Calculated properties

r²SCAN predicts that the Sc₆Zn₅Sn (001) surface in Cmmm, orthorhombic (Zn₂Sn termination above 3 Sc) has a work function of 4.28 eV.
HSE predicts that the (C(N) + Sc(Al)) complex in wurtzite AlN (remark: C_N–Sc_Al(+4) may not be converged) has a net spin moment (charge +4) of 1 μB.
r2SCAN with HSE06 band edges predicts that V(Zn) in MgZn₂(AsO₄)₂ in P2₁/c, monoclinic (in the growth that favours it most) (remark: further charges may be stable) has a formation energy with Fermi level in mid gap of 2.83 eV.
SOGGA gives Mo₃ReS₆Se₂ in Pmm2, orthorhombic (remark: doubtful: a reported test of magnetic order or of stability may not show what is said of it) a density of states within about 0.4 eV of the Fermi level of 0.296 states/eV per atom.
r²SCAN gives Zr4PSe5 in C2/m (+0.8% biaxial strain in the (001) plane) a longest distance from Se to its first shell of neighbours of 2.802 Å and a strain normal to the (001) plane of -0.471 %.
GGA-PBEsol gives V(O)⁰ in MnB₂GeO₆ in R3̄, rhombohedral (40-atom cell, from the pure elements) a defect formation energy of 5.35 eV.
r2SCAN shifted to the HSE06 gap predicts that ThOSe in P4/nmm has a refractive index at long wavelengths of 2.68, an electronic permittivity of 7.21, a refractive index at 589 nm of 2.88, a birefringence at long wavelengths of 0.110, a birefringence at 589 nm of 0.180 and an onset of direct absorption at 1 per μm of 2.70 eV.
HSE06+D3 predicts that Bi₄Te₃Se₃ in R3m, rhombohedral has an energy of formation of -0.35 eV/atom.
r²SCAN gives the Ho₂Al₃Si₂ (112̄) surface in C2/m, monoclinic (Si termination above Ho₂Al₃) an outer atoms move out from slab middle (Si) of 0.07 Å.
HISS predicts that TiMoN in P4/nmm, tetragonal has a lowest optical phonon at the zone centre (negative if imaginary) of 152.8 cm⁻¹.
r2SCAN+rVV10 gives C14H16CuN8O10 in P-1 an elastic constant (C11) of 36.7 GPa, an elastic constant (C12) of 13.5 GPa, an elastic constant (C13) of 35.1 GPa, an elastic constant (C22) of 35.1 GPa, an elastic constant (C23) of 17.0 GPa and an elastic constant (C33) of 106 GPa.
r²SCAN predicts that SnB₅O₇F₃ in Cmc2₁, orthorhombic has a mean Bader basin volume (Sn) of 19.1 Å³, a mean Bader basin volume (B) of 1.3 Å³, a mean Bader basin volume (O) of 14.7 Å³ and a mean Bader basin volume (F) of 15.3 Å³.
r2SCAN+rVV10 gives AgC6F5 in Cmcm a mean on site force constant (Ag) of 109 N/m, a mean on site force constant (C) of 745 N/m and a mean on site force constant (F) of 261 N/m.
r2SCAN with spin–orbit coupling predicts that electron transport in La₂Ti₃O₉ in P1̄, triclinic has a Seebeck coefficient at 300 K (doping 1e+18 per cm³) of -673 μV/K, a Seebeck coefficient at 300 K (doping 1e+19 per cm³) of -475 μV/K, a Seebeck coefficient at 300 K (doping 1e+20 per cm³) of -277 μV/K and a Seebeck coefficient at 300 K (doping 1e+21 per cm³) of -74 μV/K.
r²SCAN gives Mg₃B₅C in Amm2, orthorhombic (spin-orbit: if heavy) a resistivity at 300 K of a square wire 8 nm wide in r2SCAN, with any correction for spin-orbit coupling of 18.3 μΩ cm.
r²SCAN predicts that a-Al₂O₃–HfO₂–SiO₂ (61.3 mol% Al₂O₃, 24.2 mol% HfO₂, 14.5 mol% SiO₂) (remark: a learned potential made the glass) has a static dielectric constant of 10.027.
r²SCAN gives the (311) surface of W in Pm-3n (5.1 Å film) a work function of 4.25 eV. When W (bcc, Im-3m) is measured, the work function is 4.5 eV (single crystal, (311) face, probe-hole field emission microscopy).
r²SCAN gives La₂Co₃Ni in R3̄m, rhombohedral a bulk modulus of 88 GPa.
r2SCAN with spin–orbit coupling predicts that Y₄N₂Se₂S in C2/m, monoclinic has a undoped conductivity over relaxation time (best conducting, 900 K) of 0.00024 ×10¹⁸ per Ω m s, a undoped conductivity over relaxation time (second, 900 K) of 0.00014 ×10¹⁸ per Ω m s and a undoped conductivity over relaxation time (third, 900 K) of 5.4e-05 ×10¹⁸ per Ω m s.
Boltzmann equation in r2SCAN predicts that Al₂Ta₆O₁₁ in P3̄m1, trigonal (temperature: 300) has a mean lattice thermal conductivity at 300 K by the Boltzmann equation in r2SCAN of 26.04 W/(m K), a lattice thermal conductivity in its worst direction at 300 K by the Boltzmann equation in r2SCAN of 18.13 W/(m K), a ratio of the best direction's lattice thermal conductivity to the worst's at 300 K by the Boltzmann equation in r2SCAN of 1.65, a mean width of the phonons, as a share of their frequency, at 300 K by the Boltzmann equation in r2SCAN of 0.80 % and a share of the lattice thermal conductivity that is tunnelling between modes at 300 K by the Boltzmann equation in r2SCAN of 0.80 %.
HSE predicts that K₃Cr₃TiO₈ in R3̄m, rhombohedral has a calculated band gap of 3.90 eV.
r2SCAN with spin–orbit coupling predicts that Cs₂Li₂GeS₄ in P1̄, triclinic has a valence spin splitting of 0.00 meV, a valence spin splitting coefficient α of 0.00 eV Å, a conduction spin splitting of 0.00 meV and a conduction spin splitting coefficient α of 0.00 eV Å.
r²SCAN gives Ti₂AlSn in I4̄m2, tetragonal a colour CIELAB (L*) of 76, a colour CIELAB (a*) of 0.00, a colour CIELAB (b*) of 4 and a colour CIELAB (C*) of 4.
r²SCAN predicts that AgAu₅ in P6̄2m, hexagonal has a unscreened plasma energy of free electrons of 8.28 eV, a least unscreened plasma energy over polarisations of 8.16 eV, a lowest plasmon of 22.39 eV, a plasmonic quality −ε1/ε2 at 633 nm of 3.6, a sunlight absorbed by an opaque piece of 20 % and a daylight through a 10 nm film of 54 %.